Simulation summary

compound; space group; method; result
TiRuOsSi; F-43m; r²SCAN; cell volume (16 atoms) 214.1 Å³
trigonal Au₄In₃Sn₂Sb; No. 156; GGA-PBEsol; "conventional cell volume 233.4 Å³; number of atoms in the cell 10"
monoclinic LuAlGa₂O₆; No. 8; r²SCAN; "unit cell volume 235.5 Å³; number of atoms in the cell 20"
BaNiC2; P4/nmm; r²SCAN; cell volume (8 atoms) 168.0 Å³
Ga16Al16BiAs31; Fmm2; HSEsol; "cell volume V (256 atoms) 5801 Å³; volume per atom 22.66 Å³"
hexagonal CaAuAs; No. 187; r²SCAN+D3(BJ)-ATM+SOC; "cell volume V (Z = 1) 66.73 Å³; volume per atom 22.24 Å³"
trigonal HfSn₂O₆; No. 162; r²SCAN; "unit-cell volume (Z = 1) 108.5 Å³; volume per atom 12.06 Å³"
monoclinic lutetium tungstate; No. 6; r²SCAN; "conventional cell volume 394.7 Å³; number of formula units Z 1; volume per atom 23.22 Å³"
tetragonal La₉Ga₄; No. 87; GGA-PBEsol; volume of the conventional unit cell (26 atoms) 750.5 Å³
monoclinic MnV₂Te₄; No. 8; GGA-PBEsol; "cell volume V 291.3 Å³; number of atoms in the cell 14"
α-germanium telluride; -; SCAN; unit cell volume (hexagonal axes, 6 atoms) 160.2 Å³
orthorhombic Cd₄P₂I₃; No. 61; HSE; "unit cell volume (72 atoms) 2138 Å³; volume per atom 29.69 Å³"
Ti3NiAg2Al15; Cm; HSE; "unit cell volume 677.9 Å³; number of formula units Z 2"
rhombohedral BeHgZn₂S₄; No. 160; HSE; "unit-cell volume (hexagonal axes) 476.2 Å³; number of formula units Z 3"
monoclinic HfTeSe₄; No. 12; SevenNet-l3i5+D3(BJ) (machine-learned potential); volume of the unit cell (12 atoms) 306.7 Å³
cubic ZrRhSb; No. 216; r²SCAN; unit-cell volume (12 atoms) 249.6 Å³
monoclinic ordered Ga₀.₅Al₀.₅P₀.₅Sb₀.₅; No. 8; HSE; "unit cell volume 391.6 Å³; number of atoms in the cell 16"
cubic TiGe₂₃N₃₂; No. 215; r²SCANh; cell volume (Z = 1) 551.6 Å³
rhombohedral B₂Al₃P₂As₃; No. 160; r²SCAN; "cell volume V (hexagonal axes) 547.2 Å³; number of formula units Z 3; volume per atom 18.24 Å³"
orthorhombic Zr₂AuGa; No. 65; HSE03; volume of the conventional unit cell (8 atoms) 153.6 Å³
orthorhombic Ge₉Sn; No. 44; PET-OMat-S (machine-learned potential); "volume of the unit cell 502.8 Å³; number of formula units Z 2; volume per atom 25.14 Å³"
tetragonal silica; No. 139; SevenNet-l3i5 (machine-learned potential); cell volume V (Z = 8) 427.9 Å³
orthorhombic K₂Li₂GeSe₄; No. 21; r²SCAN; "volume of the unit cell 463.5 Å³; number of formula units Z 2"
trigonal CsCu₃S₂; No. 164; r²SCAN; cell volume (6 atoms) 163.8 Å³
hexagonal SrGa₂As₂; No. 194; r²SCAN; "cell volume V 244.1 Å³; number of atoms in the cell 10; volume per atom 24.41 Å³"
monoclinic AcSnI; No. 12; r²SCAN+rVV10; volume of the unit cell (Z = 4) 476.0 Å³
monoclinic tin thiohypodiphosphate; No. 12; r²SCAN+rVV10; "unit cell volume 509.4 Å³; number of formula units Z 2; volume per atom 25.47 Å³"
orthorhombic CdZn₂S₂Te; No. 44; BEEF-vdW; unit-cell volume (Z = 2) 305.2 Å³
pyrite iron disulfide; No. 205; GGA-PBE; "unit cell volume 157.8 Å³; number of atoms in the cell 12; volume per atom 13.15 Å³"
ZrS2; Fm-3m; PET-MAD-S 1.6 (machine-learned potential); "unit-cell volume 243.4 Å³; number of atoms in the cell 12"
rhombohedral KIn₂PuBr₆; No. 146; r²SCAN+U; unit cell volume (hexagonal axes, Z = 3) 1178 Å³
rhombohedral Mg₆As₃Bi; No. 166; PET-OMAD-S (machine-learned potential); "unit-cell volume (hexagonal axes) 746.6 Å³; number of formula units Z 3; volume per atom 24.89 Å³"